formula & symmetry & case & functional & calculated energy gap [eV] & measured \\
\hline
Bi1 In1 Zr4 & Cmmm & - & WC & 0.0 & - \\
(100)-oriented La1 O1 P1 Zn1 surface & P4/nmm & thickness t = 6.0 Å & r2SCAN+rVV10 & 0.9 & bulk La1 O1 P1 Zn1 (P4/nmm): band gap = 1.5 eV (approximate) \\
Bi1 Br2 Ca3 Cl1 & P4/mmm & - & DD-r2SCANH & 3.1 & - \\
C1 N3 Zr4 & Pmmm & - & PBEsol & 0.0 & - \\
H1 P1 Ra1 Zn1 & P3m1 & - & HSE06 & 2.1 & - \\
Ba9Ta2(N3)N9 & P-1 & - & HSE06 & 2.2 & - \\
FeCo2Ni & I-4m2 & +1.6% biaxial strain in the (001) plane & HISS & 0.0 & - \\
Ag1 Al1 Ga1 Li1 S4 & I$\bar{4}$ & - & HSE06 & 3.5 & - \\